Computed values

r²SCAN run on Ca1 Pd1 Sn2 (Cmcm, #63) finished: compression modulus = 65 GPa